r²SCAN run on MgAs₄ (No. 92) finished: net moment per formula unit = 0.00 μB